Calculated properties

Compound  Space group  Method  Density of electronic states at ε_F [per eV per atom]
Y3RuGa intermetallic  Fmmm  r2SCAN meta-GGA  0.49
L21 TmPd2Sn  -  r2SCAN meta-GGA  0.42
Ba5SrAu5 intermetallic  C2/m  r2SCAN meta-GGA  0.62
Ce3Ga intermetallic  Pm-3m  r2SCAN meta-GGA  1.59
Rb6HgO2  P-31m  r2SCAN+rVV10  0.43
LaNiAgGe2 (lanthanum nickel silver germanide)  I-4m2  r2SCAN meta-GGA  0.43
WAl12  Im-3  r2SCAN meta-GGA  0.27
Pd2Au5Zn5 intermetallic  C2/m  r2SCAN meta-GGA  0.29
V6CoGa intermetallic  Pm-3  r2SCAN meta-GGA  1.19
SrLaIr2Ge4 (strontium lanthanum iridium germanide)  Amm2  r2SCAN meta-GGA  0.45
Ba3Ir4Sn16 intermetallic  I4/mmm  r2SCAN meta-GGA  0.51
La2Ru2Ge2B  C2/m  r2SCAN meta-GGA  0.44
LaCu2GaP (lanthanum copper gallium phosphide)  I4mm  r2SCAN meta-GGA  0.27
Ti2IrGa intermetallic  Cmmm  r2SCAN meta-GGA  0.64
AgBi2RuO8  Cmmm  r2SCAN meta-GGA  0.15
Ca4GaAl3 intermetallic  Pmm2  r2SCAN meta-GGA  0.44
Y4PTe3  Cmmm  r2SCAN+rVV10  0.40
PrPdSn  P-62m  r2SCAN meta-GGA  0.31
MnFe2Pd6 intermetallic  C2/m  r2SCAN meta-GGA  0.57
YVPt6 intermetallic  P4/mmm  r2SCAN meta-GGA  0.61
Ce2USe4 (cerium uranium selenide)  I-42d  r2SCAN+rVV10  0.68
SrCaCo  C2/m  r2SCAN+rVV10  0.55
Pd6Cu2Ag intermetallic  Fmmm  r2SCAN meta-GGA  0.83
LaY2Te4 (lanthanum yttrium telluride)  Cmcm  r2SCAN+rVV10  0.40
LaMg3Pd2 intermetallic  P6/mmm  r2SCAN meta-GGA  0.50
Sr2TmReO6 (strontium thulium rhenium oxide)  Fm-3m  r2SCAN meta-GGA  0.33
Ca2Sc2Sn2O (calcium scandium tin oxide)  I4/mmm  r2SCAN meta-GGA  0.10
Th7Ir3 intermetallic  P6_3mc  r2SCAN meta-GGA  1.06
La2RhPt3Zn4 intermetallic  P-4m2  r2SCAN meta-GGA  0.48
Sr5Sn2 intermetallic  Ibam  r2SCAN meta-GGA  0.12
YPd3Ge2  P63/mmc  r2SCAN meta-GGA  0.42
TiPd5Au4 intermetallic  C2/m  r2SCAN meta-GGA  0.42